DFT results

C12H12Eu2O16 in P-1, no. 2 by r²SCAN+rVV10 → energy above the convex hull 105 meV per atom, E_coh 5.21 eV per atom, ρ 2.77 g/cm³